First-principles data

Crystal; Space group; Case; Theory; Remark; Result
RbGeP; Cm; -; r2SCAN+rVV10 shifted to the HSE06 gap; -; "refractive index extrapolated to infinite wavelength 2.22; high-frequency dielectric constant 4.93; n(589 nm) 2.42; zero-frequency electronic birefringence Δn(0) 0.200; 589 nm birefringence 0.353; direct absorption onset at α = 1 μm⁻¹ 2.71 eV"
Sc4As2SbSe; P2/m; (001) biaxial strain, ε = +3.6%; mBEEF; -; electronic density of states near the Fermi level (within about 0.2 eV) 0.310 states/eV per atom
K2ThTeO6; Fm-3m; at 600 K; r2SCAN; -; "50% quantile of the κ_L-weighted phonon frequency distribution 76 cm⁻¹; 90% quantile of the κ_L-weighted phonon frequency distribution 170 cm⁻¹"
Sr2NiGa2; C2/m; -; r2SCAN; -; "Im ε_inter at ħω = 3 eV 6.9; Im ε_inter at ħω = 5 eV 3.8"
LaVN3; P1; -; r2SCAN; signs depend on the cell's orientation; "ionic contribution to the clamped EO tensor element r33 -6.28 pm/V; ionic contribution to the clamped EO tensor element r51 -1.98 pm/V; ionic contribution to the clamped EO tensor element r11 3.89 pm/V; ionic contribution to the clamped EO tensor element r13 -1.20 pm/V; ionic contribution to the clamped EO tensor element r22 2.95 pm/V; ionic contribution to the clamped EO tensor element r32 -1.46 pm/V"
SrBi2Sc2O7; R32; -; HSE06; -; computed E_gap 4.64 eV
BaAl2O4; Ama2; hole carriers; HSE06 with spin–orbit coupling; -; "S at carrier concentration 1e+18 cm⁻³ and T = 900 K 772 μV K⁻¹; S at carrier concentration 1e+19 cm⁻³ and T = 900 K 574 μV K⁻¹; S at carrier concentration 1e+20 cm⁻³ and T = 900 K 377 μV K⁻¹; S at carrier concentration 1e+21 cm⁻³ and T = 900 K 193 μV K⁻¹"
HfZrO4; I41md; at 300 K; r2SCAN; -; "median mean free path of heat-carrying phonons 1.4 nm; median v_g of heat-carrying phonons 3.7 km s⁻¹; median τ_ph (heat carriers) 0.42 ps"
KScPuBr6; P-31c; -; HSE06; -; computed E_gap 0.98 eV
SrAg2Al10; Fmmm; -; r2SCAN; -; "modulus of rigidity (G) 34.1 GPa; Young's modulus 89.0 GPa; negative ratio of transverse to axial strain 0.31; theoretical density 4.03 g/cm³; inverse volume compressibility 76.3 GPa; universal elastic anisotropy index 0.27"
Cd3In2Se3S3; R3; -; HSE06; -; "computed E_g^dir 1.86 eV; computed band gap with SOC 1.73 eV; computed smallest same-k valence-to-conduction gap with SOC 1.73 eV"
MoGaN2; P3m1; -; PET-MAD-S 1.6 (machine-learned potential); -; lowest optical phonon frequency at Γ (imaginary shown as negative) 128.6 cm⁻¹
Zn4Cr3Mo(P2O7)4; P1; -; r2SCAN+U; the magnetic order is undecided; net spin moment 0.18 μ_B/atom
Cs3Na2UCl9; P-3m1; -; r2SCAN+U; -; volume 32.4 Å³ per atom
BaCuScS3; Cmcm; T = 600 K; r2SCAN; -; "κ_lat 1.6 W/(m K); isotopically pure lattice thermal conductivity 1.6 W/(m K); κ_lat (grain size 100 nm) 1.3 W/(m K); lattice heat diffusivity 0.83 mm²/s; volumetric heat capacity at constant volume 1.90 MJ/(m³ K); heat-capacity-weighted anharmonic linewidth-to-frequency ratio in percent 5.2"
CuCoO(AsO4); C2/m; -; r2SCAN+U+rVV10; -; "max. atomic moment 2.90 μ_B; μ_0M_s 0.00 T"
Li2TlTaS4; I-42m; -; r2SCAN; -; "electron density-of-states effective mass 3.0 m0; N_C (300 K) 1.3e+20 cm^-3; energy separation to the next conduction band 0.29 eV; m_h* 0.70 m0; effective hole mass for density of states calculations 2.7 m0; N_V (300 K) 1.1e+20 cm^-3"
Y0.25La0.75CoO3; Pnma; random alloy; r2SCAN+U; -; volume 11.7 Å³ per atom
GaCrSbO6; P42nm; -; HSE06; -; computed E_gap 2.18 eV
Li2NH; Pnma; -; r2SCAN; -; "average Bader volume per Li atom 3.2 Å3; average Bader volume per N atom 21.0 Å3; average Bader volume per H atom 4.5 Å3"
Ni5Al4Si; P4/mmm; -; HSE06; -; lowest optical phonon frequency at Γ (imaginary shown as negative) 87.50 cm⁻¹
GeO2N; Pm; -; r2SCAN and r2SCAN+rVV10; signs depend on the cell's orientation; "Pockels coefficient r53 0.15 pm/V; Pockels coefficient r23 -0.07 pm/V; Pockels coefficient r42 -0.03 pm/V; Pockels coefficient r51 -0.02 pm/V"
HgZnTe2; Cm; -; r2SCAN+rVV10; -; formation enthalpy -0.34 eV per atom
Y3CuSiS7; P63; Y vacancy; r2SCAN with HSE06 band edges; further charges may be stable; "zero-phonon transition energy for electron capture by the q = -2 defect 1.40 eV; relaxation energy for electron capture in charge state -2 0.34 eV; average phonon energy for electron capture in charge state -2 24 meV; lower bound on the electron–phonon coupling strength (Huang–Rhys S) for electron capture at defect charge -2 13.9; classical barrier height E_b for radiationless electron capture at defect charge -2 0.83 eV; luminescence band maximum for radiative capture of an electron by the defect with charge -2 1.06 eV"
triple perovskite NaBa3Os2O9; -; -; r2SCAN; -; "modulus of rigidity (G) 37.6 GPa; Young's modulus 99.3 GPa; negative ratio of transverse to axial strain 0.32; theoretical density 7.40 g/cm³; inverse volume compressibility 92.3 GPa"
Hf2CrIr; P4/mmm; -; r2SCAN; -; "μ_0M_s 0.19 T; spin polarization ratio at the Fermi level -62 %"
Lu2TiO5; Cmcm; -; r2SCAN; -; "E_hull 64 meV per atom; atomisation energy per atom 7.08 eV per atom; theoretical density 7.15 g/cm³"
GdPSe2S2; P-1; -; r2SCAN+rVV10; -; formation enthalpy -1.09 eV per atom
non-crystalline 47.6Ta2O5-42.9Bi2O3-9.5GeO2 (mol%); -; -; r2SCAN+rVV10; a learned potential made the glass; "vibrational specific heat (harmonic, T = 500 K) 0.308 kJ/(kg K); vibrational specific heat (harmonic, T = 600 K) 0.317 kJ/(kg K)"
Sr3Os2O10; C2/m; -; HSE06; -; computed E_gap 1.36 eV
AgAuF4; Fddd; -; r2SCAN; -; "root-mean-square displacement of Ag along one axis at 298 K 0.153 angstrom; root-mean-square displacement of Au along one axis at 298 K 0.113 angstrom; root-mean-square displacement of F along one axis at 298 K 0.150 angstrom"
non-crystalline 74ZrO2-20HfO2-6SiO2 (mol%); -; -; r2SCAN+rVV10; a learned potential made the glass; "minimum thermal conductivity κ_min at room temperature from the Cahill model 1.0 W/(m K); Cahill-Pohl minimum thermal conductivity at high temperature 1.2 W/(m K); longitudinal acoustic (LA) sound velocity v_LA 5.55 km s⁻¹; shear sound velocity 2.92 km s⁻¹"